Simulation summary

## In3SeS4 (space group Cm)
r2SCAN+rVV10 results
total magnetic moment: 0.00 μB per formula unit